First-principles data

- Fe5Co2Ni5 in C2/m: r2SCAN+rVV10 density of states N(E) averaged over approximately EF ± 0.4 eV 0.648 states/eV per atom, spin polarization near the Fermi level -59.35 %, max. atomic spin moment ms 3.044 Bohr magnetons